Formula  Space group  Method  Result
trigonal Cs2Li4UO6  P-3m1, #164  r2SCAN meta-GGA  unit cell volume 191.9 Å³; number of formula units Z 1; volume per atom 14.76 Å³
orthorhombic PuPd2PH  Cmcm, #63  r2SCAN meta-GGA  unit cell volume 301.4 Å³; number of formula units Z 4
K3BiO4  P-1  GGA-PBE  unit cell volume 319.0 Å³; number of atoms in the cell 16
Li3AsO4  Pmn21  HSE06 hybrid DFT  unit cell volume (16 atoms) 166.6 Å³; volume per atom 10.41 Å³
tetragonal SZO (SrZrO3)  P4mm, #99  r2SCAN meta-GGA  unit cell volume 71.60 Å³; number of formula units Z 1; volume per atom 14.32 Å³
RbAcMo2O8  I-4  r2SCAN meta-GGA  unit cell volume 387.6 Å³; number of atoms in the cell 24
rhombohedral magnesium hexafluorozirconate (MgZrF6)  R-3, #148  r2SCAN meta-GGA  unit cell volume (hexagonal axes) 366.2 Å³; number of atoms in the cell 24
orthorhombic YNiB2  Amm2, #38  HSE06 hybrid DFT  unit cell volume (8 atoms) 108.6 Å³
rhombohedral Co3NiSi4  R3, #146  CHGNet 0.3.0 (machine-learned potential)  unit cell volume (hexagonal axes) 264.1 Å³; number of formula units Z 3
cubic magnesium chromate (MgCrO4)  F-43m, #216  GGA-PBE  unit cell volume (Z = 4) 575.8 Å³
hexagonal SbSeCl  P63mc, #186  MACE-MPA-0+D3(BJ) (machine-learned potential)  unit cell volume (Z = 2) 175.9 Å³
NiSi2  Fm-3m  optB86b-vdW  unit cell volume (Z = 4) 160.0 Å³; volume per atom 13.34 Å³
trigonal ordered Sn0.25Ge1.75Pb  P3m1, #156  WC  unit cell volume 362.2 Å³; number of atoms in the cell 12
monoclinic Sr2CaFe3Si6  C2/m, #12  r2SCAN meta-GGA  unit cell volume 435.7 Å³; number of formula units Z 2
rhombohedral SrB2SiO6  R-3, #148  MACE-MPA-0 (machine-learned potential)  unit cell volume (hexagonal axes, 30 atoms) 312.2 Å³
Rh3Ga2S2  R-3m  PET-OMat-S (machine-learned potential)  unit cell volume (hexagonal axes, 21 atoms) 341.3 Å³; volume per atom 16.25 Å³
orthorhombic CuTeSe  Pnma, #62  r²SCAN+rVV10  unit cell volume 264.1 Å³; number of formula units Z 4
trigonal Fe2Ni7  P-31m, #162  r2SCAN meta-GGA  unit cell volume 97.38 Å³; number of atoms in the cell 9
tetragonal Sc6Ni2Ga3Sn  I4mm, #107  HSE06 hybrid DFT  unit cell volume 443.2 Å³; number of atoms in the cell 24
LaBiTa2O8  P1  r²SCAN+rVV10  unit cell volume 162.1 Å³; number of atoms in the cell 12
monoclinic In2Ga2NAs3  Pm, #6  GGA-PBEsol  unit cell volume (8 atoms) 174.1 Å³
monoclinic Cu4Pt  C2/m, #12  r2SCAN meta-GGA  unit cell volume (10 atoms) 123.3 Å³
rhombohedral InCo3BiS2  R-3m, #166  MACE-MPA-0 (machine-learned potential)  unit cell volume (hexagonal axes, 21 atoms) 348.8 Å³
ScNbO4  C2/c  r2SCAN meta-GGA  unit cell volume 264.2 Å³; number of atoms in the cell 24; volume per atom 11.01 Å³